## CaRh2Bi2 (P21/m)
r²SCAN results
states at the Fermi level per eV per atom of its element (Ca 3d): 0.27
states at the Fermi level per eV per atom of its element (Rh 4d): 0.73
states at the Fermi level per eV per atom of its element (Bi 6s): 0.057
states at the Fermi level per eV per atom of its element (Bi 6p): 0.46

## SrNi₂Sn (R3̄m, #166)
r²SCAN results
states at the Fermi level per eV per atom of its element (Sr 4d): 0.26
states at the Fermi level per eV per atom of its element (Ni 3d): 0.62
states at the Fermi level per eV per atom of its element (Sn 5s): 0.021
states at the Fermi level per eV per atom of its element (Sn 5p): 0.46

## BiRh3O6 (Cmmm)
r²SCAN results
states at the Fermi level per eV per atom of its element (Bi 6s): 0.21
states at the Fermi level per eV per atom of its element (Bi 6p): 0.050
states at the Fermi level per eV per atom of its element (Rh 4d): 0.71
states at the Fermi level per eV per atom of its element (O 2p): 0.26

## Sc₃ZrIr (C2/m, #12)
r²SCAN results
states at the Fermi level per eV per atom of its element (Sc 3d): 0.72
states at the Fermi level per eV per atom of its element (Zr 4d): 1.35
states at the Fermi level per eV per atom of its element (Ir 5d): 0.31

## MgTiCoPt (F4̄3m, #216)
r²SCAN results
states at the Fermi level per eV per atom of its element (Ti 3d): 0.59
states at the Fermi level per eV per atom of its element (Co 3d): 0.18
states at the Fermi level per eV per atom of its element (Pt 5d): 0.14

## Ce₃IrI₃ (I4₁32, #214)
r2SCAN+rVV10 results
states at the Fermi level per eV per atom of its element (Ce 5d): 0.27
states at the Fermi level per eV per atom of its element (Ce 4f): 0.080
states at the Fermi level per eV per atom of its element (Ir 5d): 0.016
states at the Fermi level per eV per atom of its element (I 5p): 0.014

## LaNi₂B₂ (C2/c, #15)
r²SCAN results
states at the Fermi level per eV per atom of its element (La 5d): 0.58
states at the Fermi level per eV per atom of its element (La 4f): 0.073
states at the Fermi level per eV per atom of its element (Ni 3d): 0.44
states at the Fermi level per eV per atom of its element (B 2p): 0.31

## HfRhPtIn (I4̄m2, #119)
r²SCAN results
states at the Fermi level per eV per atom of its element (Hf 5d): 0.19
states at the Fermi level per eV per atom of its element (Rh 4d): 0.21
states at the Fermi level per eV per atom of its element (Pt 5d): 0.11
states at the Fermi level per eV per atom of its element (In 5s): 0.004
states at the Fermi level per eV per atom of its element (In 5p): 0.14

## Sc₂GaB₂ (Cmmm, #65)
r²SCAN results
states at the Fermi level per eV per atom of its element (Sc 3d): 0.45
states at the Fermi level per eV per atom of its element (Ga 4s): 0.008
states at the Fermi level per eV per atom of its element (Ga 4p): 0.17
states at the Fermi level per eV per atom of its element (B 2p): 0.13

## Ru₄ZnAl₅ (P4/mmm, #123)
r²SCAN results
states at the Fermi level per eV per atom of its element (Ru 4d): 1.08
states at the Fermi level per eV per atom of its element (Zn 3d): 0.025
states at the Fermi level per eV per atom of its element (Al 3p): 0.20

## Ca₂Pd₆InB (C2/m, #12)
r²SCAN results
states at the Fermi level per eV per atom of its element (Ca 3d): 0.20
states at the Fermi level per eV per atom of its element (Pd 4d): 0.14
states at the Fermi level per eV per atom of its element (In 5s): 0.043
states at the Fermi level per eV per atom of its element (In 5p): 0.55
states at the Fermi level per eV per atom of its element (B 2p): 0.49

## AcRhPO (P4/nmm)
r²SCAN results
states at the Fermi level per eV per atom of its element (Ac 6d): 0.12
states at the Fermi level per eV per atom of its element (Ac 5f): 0.046
states at the Fermi level per eV per atom of its element (Rh 4d): 0.55
states at the Fermi level per eV per atom of its element (P 3p): 0.34
states at the Fermi level per eV per atom of its element (O 2p): 0.025

## SrMg₂InGa (I4mm, #107)
r²SCAN results
states at the Fermi level per eV per atom of its element (Sr 4d): 0.45
states at the Fermi level per eV per atom of its element (In 5s): 0.035
states at the Fermi level per eV per atom of its element (In 5p): 0.77
states at the Fermi level per eV per atom of its element (Ga 4s): 0.038
states at the Fermi level per eV per atom of its element (Ga 4p): 0.78

## Sr₂Zn₂Ga (C2/m, #12)
r²SCAN results
states at the Fermi level per eV per atom of its element (Sr 4d): 0.64
states at the Fermi level per eV per atom of its element (Zn 3d): 0.009
states at the Fermi level per eV per atom of its element (Ga 4s): 0.025
states at the Fermi level per eV per atom of its element (Ga 4p): 0.81

## TmRuGa3 (Pm-3m)
r²SCAN results
states at the Fermi level per eV per atom of its element (Tm 5d): 0.30
states at the Fermi level per eV per atom of its element (Ru 4d): 0.55
states at the Fermi level per eV per atom of its element (Ga 4s): 0.034
states at the Fermi level per eV per atom of its element (Ga 4p): 0.17

## Mg₄RhPd (P4/mmm, #123)
r²SCAN results
states at the Fermi level per eV per atom of its element (Rh 4d): 0.28
states at the Fermi level per eV per atom of its element (Pd 4d): 0.16

## Sc₂ZrGa (P4/mmm, #123)
r²SCAN results
states at the Fermi level per eV per atom of its element (Sc 3d): 0.84
states at the Fermi level per eV per atom of its element (Zr 4d): 0.94
states at the Fermi level per eV per atom of its element (Ga 4s): 0.011
states at the Fermi level per eV per atom of its element (Ga 4p): 0.20

## HfTiZn4 (F-43m)
r²SCAN results
states at the Fermi level per eV per atom of its element (Hf 5d): 0.52
states at the Fermi level per eV per atom of its element (Ti 3d): 0.95
states at the Fermi level per eV per atom of its element (Zn 3d): 0.012

## LaRuZn₃ (P2₁/m, #11)
r²SCAN results
states at the Fermi level per eV per atom of its element (La 5d): 0.47
states at the Fermi level per eV per atom of its element (La 4f): 0.094
states at the Fermi level per eV per atom of its element (Ru 4d): 0.85
states at the Fermi level per eV per atom of its element (Zn 3d): 0.009

## PdCu2 (C2/m)
r²SCAN results
states at the Fermi level per eV per atom of its element (Pd 4d): 0.21
states at the Fermi level per eV per atom of its element (Cu 3d): 0.13

## Ba₂Pt₆ZnGe (C2/m, #12)
r²SCAN results
states at the Fermi level per eV per atom of its element (Ba 5d): 0.10
states at the Fermi level per eV per atom of its element (Pt 5d): 0.19
states at the Fermi level per eV per atom of its element (Zn 3d): 0.010
states at the Fermi level per eV per atom of its element (Ge 4s): 0.010
states at the Fermi level per eV per atom of its element (Ge 4p): 0.20

## Zr3Mn2Ga (P4/mmm)
r²SCAN results
states at the Fermi level per eV per atom of its element (Zr 4d): 0.77
states at the Fermi level per eV per atom of its element (Mn 3d): 0.27
states at the Fermi level per eV per atom of its element (Ga 4s): 0.015
states at the Fermi level per eV per atom of its element (Ga 4p): 0.12

## Y₂CuAu (P2₁/m, #11)
r²SCAN results
states at the Fermi level per eV per atom of its element (Y 4d): 1.03
states at the Fermi level per eV per atom of its element (Cu 3d): 0.061
states at the Fermi level per eV per atom of its element (Au 5d): 0.043

## Sc₈Ag₂Zn (C2/m, #12)
r²SCAN results
states at the Fermi level per eV per atom of its element (Sc 3d): 0.48
states at the Fermi level per eV per atom of its element (Ag 4d): 0.029
states at the Fermi level per eV per atom of its element (Zn 3d): 0.016

## Pd2Ag2Ga7 (C2/m)
r²SCAN results
states at the Fermi level per eV per atom of its element (Pd 4d): 0.20
states at the Fermi level per eV per atom of its element (Ag 4d): 0.056
states at the Fermi level per eV per atom of its element (Ga 4s): 0.11
states at the Fermi level per eV per atom of its element (Ga 4p): 0.21

## Ti6PdC4 (Cmcm)
r²SCAN results
states at the Fermi level per eV per atom of its element (Ti 3d): 0.49
states at the Fermi level per eV per atom of its element (Pd 4d): 0.19
states at the Fermi level per eV per atom of its element (C 2p): 0.069

## LuCoIr2B2 (Cmmm)
r²SCAN results
states at the Fermi level per eV per atom of its element (Lu 5d): 0.21
states at the Fermi level per eV per atom of its element (Lu 4f): 0.002
states at the Fermi level per eV per atom of its element (Co 3d): 0.49
states at the Fermi level per eV per atom of its element (Ir 5d): 0.24
states at the Fermi level per eV per atom of its element (B 2p): 0.11

## NaAg₂OsBr₈ (P2/m, #10)
r2SCAN+rVV10 results
states at the Fermi level per eV per atom of its element (Ag 4d): 0.34
states at the Fermi level per eV per atom of its element (Os 5d): 0.79
states at the Fermi level per eV per atom of its element (Br 4p): 0.25

## Y₂Nb₃Ge₄ (Pnma, #62)
r²SCAN results
states at the Fermi level per eV per atom of its element (Y 4d): 0.25
states at the Fermi level per eV per atom of its element (Nb 4d): 0.65
states at the Fermi level per eV per atom of its element (Ge 4s): 0.005
states at the Fermi level per eV per atom of its element (Ge 4p): 0.096

## ordered CaPd₂Sn₀.₅Ge₁.₅ (P4̄m2, #115)
r²SCAN results
states at the Fermi level per eV per atom of its element (Ca 3d): 0.34
states at the Fermi level per eV per atom of its element (Pd 4d): 0.26
states at the Fermi level per eV per atom of its element (Sn 5s): 0.070
states at the Fermi level per eV per atom of its element (Sn 5p): 0.36
states at the Fermi level per eV per atom of its element (Ge 4s): 0.041
states at the Fermi level per eV per atom of its element (Ge 4p): 0.51

## RhSnS₄ (C2/m, #12)
r2SCAN+rVV10 results
states at the Fermi level per eV per atom of its element (Rh 4d): 0.95
states at the Fermi level per eV per atom of its element (Sn 5s): 0.013
states at the Fermi level per eV per atom of its element (Sn 5p): 0.044
states at the Fermi level per eV per atom of its element (S 3p): 0.71

## SrCa₇Mn₅Ti₃O₂₃ (P1, #1)
r2SCAN+U results
states at the Fermi level per eV per atom of its element (Sr 4d): 0.002
states at the Fermi level per eV per atom of its element (Ca 3d): 0.002
states at the Fermi level per eV per atom of its element (Mn 3d): 0.19
states at the Fermi level per eV per atom of its element (Ti 3d): 0.006
states at the Fermi level per eV per atom of its element (O 2p): 0.027